Q: What does LDA (VWN) give for tetragonal VFe (P4/mmm) (remark: another spin order may be lower)?
A: The magnetic moment is 0.81 μB per formula unit.

Task: estimate the r2SCAN+rVV10 result for orthorhombic Sr3TaF11 (Cmcm).
Answer: magnetic moment 0.00 μB/formula unit

Q: What does PBE give for tetragonal NdRh2Si2 (I4/mmm) (remark: 4f moments left out)?
A: The magnetic moment is 0.00 μB per formula unit.

Q: What does LDA+U give for trigonal PbCa2CuSi2O8 (P-3m1) (remark: another spin order may be lower)?
A: The total magnetic moment is 1.00 μB per formula unit.

Q: What does LDA+U give for trigonal Ta2VO6 (P-31m) (remark: other calculations of this phase find no net moment)?
A: The magnetic moment is 3.00 μB/formula unit.

Task: estimate the r2SCANh result for monoclinic MgSn7Nb8O28 (C2).
Answer: total magnetic moment 0.00 μB/formula unit

Task: estimate the r2SCAN result for orthorhombic Ni10Au2In3Co (Pmmm) (remark: another spin order may be lower).
Answer: magnetic moment 5.70 μB per formula unit

Task: estimate the r2SCAN+rVV10 result for Zr2ON2 (Ibca).
Answer: total spin moment 0.00 μB per formula unit

Q: What does r2SCAN give for cubic Ti6CoIr (Pm-3)?
A: The net moment is 2.27 μB/formula unit.

Q: What does r2SCAN+U give for monoclinic CoF3 (C2/c)?
A: The magnetic moment per formula unit is 0.00 μB.

Task: estimate the r2SCAN result for InAl2P3 (Cc).
Answer: total magnetic moment 0.00 μB per formula unit

Q: What does PBE give for monoclinic AgMo6Te6 (C2/m)?
A: The magnetic moment is 0.00 μB per formula unit.